Computed values

compound  symmetry  system  theory  remark  result
monoclinic CsTbP4O12  P2_1, monoclinic  -  DFT (r2SCAN)  -  number of 5p electrons per cesium atom in filled states 6.0; occupied Cs 5p band centre relative to the VBM -5.47 eV; number of 5d electrons per terbium atom in filled states 1.1; occupied Tb 5d band centre relative to the VBM -3.61 eV; number of 3p electrons per phosphorus atom in filled states 1.1; occupied P 3p band centre relative to the VBM -5.53 eV
tetragonal NaAg2InF8  I422, tetragonal  -  hybrid DFT (HSE06)  -  max abs(m) in Ag atomic spheres 0.63 μ_B
rhombohedral HgCdCl2  R-3m, rhombohedral  -  hybrid DFT (HSE06)  -  theoretical minimum direct energy gap 3.24 eV; theoretical Eg^SOC 1.78 eV; theoretical smallest direct gap including spin–orbit coupling (SOC) 3.17 eV
a-Zr2Al2O7  -  C_i  hybrid DFT (HSE06)  this method failed its lab check; a learned potential made the glass  standard deviation of the thermodynamic transition level ε(+4/+3) with respect to the VBM, over sites 0.36 eV; standard deviation of the thermodynamic transition level ε(+3/+2) with respect to the VBM, over sites 0.44 eV; standard deviation of the thermodynamic transition level ε(+2/+1) with respect to the VBM, over sites 0.33 eV; standard deviation of the thermodynamic transition level ε(+1/0) with respect to the VBM, over sites 0.33 eV; standard deviation of the thermodynamic transition level ε(0/-1) with respect to the VBM, over sites 0.15 eV; standard deviation of the thermodynamic transition level ε(-1/-2) with respect to the VBM, over sites 0.38 eV
orthorhombic VW2MnB4  Pmm2, orthorhombic  -  DFT (r2SCAN)  -  DOS(EF) 0.33 per eV per atom
KLaTe2(01-12)/CuGaS2(101) interface  -  -  r²SCAN+rVV10 with HSE06 band edges  -  valence band step from CuGaS2 to KLaTe2 -0.00402 eV; conduction band step from CuGaS2 to KLaTe2 -0.229 eV
monoclinic AlCrSe3  P2_1/m, monoclinic  -  r²SCAN+rVV10  -  largest on-site spin moment (sphere-integrated) 2.92 μ_B
Mn3W on amorphous SiO2  -  -  DFT (r2SCAN)  a learned potential made the glass  EWF 3.991 eV; electrode work function (WF) after interface cleavage 4.354 eV; ideal work of separation with unrelaxed surfaces 1.398 J/m²